Calculated properties

Q: What does HSE06, with r2SCAN's spin-orbit correction give for orthorhombic BaSbO$_2$Cl (Cmcm, no. 63)?
A: The calculated band gap in the photodiode is 3.99 eV.

Q: What does HSE06, with r2SCAN's spin-orbit correction give for orthorhombic distrontium silicide?
A: The calculated band gap in the photodiode is 0.82 eV.